First-principles data

Calculations on tetragonal GeTeSe in P-4, no. 81 with hybrid DFT (HSE06) yield a theoretical energy band gap of 1.39 eV. In experiments on undoped Ga2S3 (α), the optical gap is 3.42 eV (77 K). With PBEsol0, we obtain for Co substituting for Ga (site 1 of 2) in hexagonal Ga2S3 in P61 (1 in 12) (remark: doubtful) a theoretical largest E_g near the Fermi energy of 1.942 eV. Calculations on monoclinic Cr5KTe6Se2 in C2/m, no. 12 with r²SCAN+rVV10 yield a magnetic moment of 1.07 Bohr magnetons per atom. Calculations on orthorhombic ordered Ga0.4Al0.6P0.2As0.8 in Imm2, no. 44 (in the In2Al3PAs4 lattice) with DFT-PBEsol yield a theoretical smallest direct gap of 0.774 eV. With PET-OMat-S+D3(BJ) (machine-learned potential), we obtain for monoclinic Co2SbAsS2 in P2_1, no. 4 a lowest zone-centre optic mode frequency (negative when imaginary) of 119.9 cm^-1. With DFT (r2SCAN), we obtain for Sr4Ag2Au5 in P2/m an unscreened plasma energy of the conduction electrons of 3.96 eV, a lowest principal unscreened plasma frequency of 3.63 eV, a lowest plasmon frequency of 8.05 eV, a LSPR quality factor −ε′/ε″ (λ = 633 nm) of 0.29, a solar absorptance of an opaque sample of 43 % and a luminous transmittance of a 10 nm thick film of 37 %. With r²SCAN+D3(BJ), we obtain for tetragonal Al4CuIr2Mo in P4mm, no. 99 an E_form of -0.59 eV atom⁻¹. Calculations on Cu4AuZn in P6/mmm with DFT (r2SCAN) yield a mean ε2 over 800–2500 nm (interband only, no Drude term) of 19. Calculations on orthorhombic Mo2V3 in Fmmm, no. 69 with PET-OMat-S (machine-learned potential) yield an ω_max(Γ) of the simulation cell of 279.9 cm^-1. Calculations on an Ag monovacancy in monoclinic Ag2PO3F in C2/c, no. 15 (Wyckoff 4a (0, 0, 0), at the chemical potential limit that most favors the defect) with r²SCAN with HSE06 band edges (remark: further charges may be stable) yield a defect formation energy at mid-gap of 0.49 eV. With DFT-PBEsol, we obtain for Ta2Ti2CN in P3m1 a lowest zone-centre optic mode frequency (negative when imaginary) of 44.42 cm^-1. With DFT (r2SCAN), we obtain for tetragonal Al2Au5Ca2 in P4/mmm, no. 123 an ε″ (interband, 0.5 eV) of 69, an ε″ (interband, 0.75 eV) of 63, an ε″ (interband, 1 eV) of 34, an ε″ (interband, 1.25 eV) of 28, an ε″ (interband, 1.5 eV) of 18 and an ε″ (interband, 2 eV) of 14.